Q: What does r2SCAN give for VFe (Pm-3m)?
A: The cell volume (2 atoms) is 25.28 Å³.

Q: What does PBEsol give for DyRhZn₂ (No. 225)?
A: The cell volume is 262.4 Å³ and the number of atoms in the cell is 16.

Task: estimate the r²SCAN+rVV10 result for K3Pr2AcS6 (C2/m).
Answer: cell volume (24 atoms) 692.4 Å³

Task: estimate the LDA result for C₁₄H₁₀Al₂Cl₄O₄ (No. 2).
Answer: cell volume 411.6 Å³ and number of formula units Z 1

Task: estimate the PET-OMat-S (machine-learned potential) result for IrPt (No. 166).
Answer: cell volume (hexagonal axes, 12 atoms) 180.6 Å³ and volume per atom 15.05 Å³

Task: estimate the MACE-MPA-0 (machine-learned potential) result for Sr₂OTe (No. 129).
Answer: cell volume (8 atoms) 222.2 Å³ and volume per atom 27.77 Å³

Task: estimate the r²SCAN+rVV10 result for C₈H₇KO₂Se (No. 14).
Answer: cell volume (Z = 4) 866.4 Å³ and volume per atom 11.40 Å³

Q: What does r2SCAN give for TiMoMn₂ (No. 225)?
A: The cell volume is 207.5 Å³ and the number of atoms in the cell is 16.

Q: What does HSE06 give for Rb3KO2 (P-4m2)?
A: The cell volume (6 atoms) is 150.4 Å³.

Task: estimate the r2SCAN result for Y₂CoRu₃ (No. 166).
Answer: cell volume (hexagonal axes, 18 atoms) 308.7 Å³ and volume per atom 17.15 Å³

Task: estimate the BLYP result for AgB (I4/mmm).
Answer: cell volume 123.9 Å³ and number of formula units Z 4

Q: What does SevenNet-l3i5 (machine-learned potential) give for YTiO₃ (No. 161)?
A: The cell volume (hexagonal axes, Z = 6) is 366.7 Å³.

Q: What does PBE+D3(BJ) give for Sn2Mo2Se7S (Pm)?
A: The cell volume (12 atoms) is 268.3 Å³.

Task: estimate the r2SCAN result for Ti2TaAl3 (Cmmm).
Answer: cell volume 193.9 Å³ and number of formula units Z 2

Task: estimate the r²SCAN+rVV10 result for WTe₃O₉ (No. 148).
Answer: cell volume (hexagonal axes) 1086 Å³ and number of atoms in the cell 78

Q: What does r²SCAN+D3(BJ)-ATM give for RbK2TaSe4 (I-42m)?
A: The cell volume (16 atoms) is 585.1 Å³.

Q: What does r2SCAN give for HfZr2Pt2 (P4/mbm)?
A: The cell volume (Z = 2) is 197.4 Å³.

Task: estimate the r²SCAN+rVV10 result for SnGeS4 (I-4).
Answer: cell volume (12 atoms) 303.4 Å³ and volume per atom 25.28 Å³

Q: What does r2SCAN give for Zn3CdSTe3 (Cm)?
A: The cell volume is 440.9 Å³, the number of atoms in the cell is 16 and the volume per atom is 27.56 Å³.

Q: What does r²SCAN+rVV10 give for Zn₃SeS₂ (No. 144)?
A: The cell volume is 366.7 Å³ and the number of formula units Z is 3.

Q: What does PBE give for LiSr₂TlGe₂ (No. 26)?
A: The cell volume is 317.6 Å³, the number of atoms in the cell is 12 and the volume per atom is 26.47 Å³.

Task: estimate the HSE06 result for LiIrAs₂O₆ (No. 146) (remark: doubtful: it relaxed to a cell whose proportions differ from the given one's by over 8%).
Answer: cell volume (hexagonal axes) 390.9 Å³ and number of formula units Z 3

Q: What does LAK give for TaWMoAs₃ (No. 146)?
A: The cell volume (hexagonal axes, Z = 3) is 305.0 Å³.

Q: What does PBEsol give for NaYSeTe (No. 24)?
A: The cell volume (16 atoms) is 501.5 Å³.

Task: estimate the PET-MAD-S 1.6 (machine-learned potential) result for PbMgF₄ (No. 31).
Answer: cell volume 155.8 Å³ and number of atoms in the cell 12

Q: What does r²SCAN+rVV10 give for Ba6BiSe2I3 (C2/m)?
A: The cell volume (Z = 2) is 978.5 Å³.

Task: estimate the HSE06 result for MgRh₂Ga (No. 225).
Answer: cell volume (Z = 4) 221.2 Å³

Task: estimate the PBEsol result for PdCu (No. 12).
Answer: cell volume (Z = 4) 104.1 Å³

Task: estimate the PBEsol result for IrCo₄Al₂ (No. 160).
Answer: cell volume (hexagonal axes) 250.9 Å³ and number of formula units Z 3

Q: What does r2SCAN give for Fe₁₄RhIr (No. 123)?
A: The cell volume (Z = 1) is 194.9 Å³.

Task: estimate the r²SCAN+rVV10 result for Cs₂Pd₃Te₄ (No. 69).
Answer: cell volume 1182 Å³, number of atoms in the cell 36 and volume per atom 32.83 Å³

Q: What does LAK give for NaSr₄B₃N₆ (No. 229)?
A: The cell volume is 435.6 Å³, the number of atoms in the cell is 28 and the volume per atom is 15.56 Å³.